Calculated properties

formula; space group; system; method; remark; result
intermetallic Hf₄CoPd; P4/mcc; -; DFT-r2SCAN; -; formation energy from the elements -0.34 eV per atom
ScMg3AlO6; R3m; -; DFT-r2SCAN; -; "ρ_calc 3.263 g/cm^3; mean distance to the closest neighbouring atom 1.939 Å; unit cell dimension a 3.248 Å; unit cell dimension c 40.24 Å; average nearest-neighbor distance at the 4-coordinate Mg site 1.964 Å"
ordered CdTe₀.₅S₀.₅; P4̄m2; hole carriers; r²SCAN+SOC; The undoped crystal's own electrons and holes change the coefficient by 10 μV/K or more up to 10¹⁸ per cm³ at 900 K, and the second set's often at heavier doping and lower temperature too. Those values hang on the gap, and on giving electrons and holes the same relaxation time. r2SCAN usually makes a gap too narrow. HSE06 gives these bands a gap of 1.15 eV; maximum PF/τ at 300 K with a Seebeck coefficient of at least 100 μV/K in magnitude 4.1 ×10¹⁰ W/(m K² s)
barium palladium bismuth antimonide Ba₂Pd₄BiSb₃; P4̄m2; -; r²SCAN+rVV10; -; "abs(CQ) for Bi 629 MHz; position of the highest-frequency peak in the bismuth NQR spectrum 105 MHz"
Ruddlesden-Popper K₃Ni₂F₇; -; Se-for-F substitution (site 3 of 3), 1 in 14; r²SCAN+rVV10; "not the ground state; doubtful: the moment doesn't fit the electron count, so bands are partly filled on this k-mesh"; "net magnetic moment of the simulation cell (spin only) 8.876 Bohr magnetons; maximum local spin moment 1.764 Bohr magnetons"
PdSeO₃; P2₁/m; -; r²SCAN+rVV10; -; "me* (21° from a*) 1.1 m_e; effective mass mn* for electrons 21° away from the c axis 3.4 m_e; b-axis electron effective mass 8.6 m_e"
Cu₂NiSiO₅; C2/m; -; r²SCAN+U; -; largest sphere-integrated spin magnetic moment 1.71 Bohr magnetons
Ac₄N₂Se₂S; C2/m; -; DFT-r2SCAN; -; r2SCAN band gap without spin-orbit coupling 1.28 eV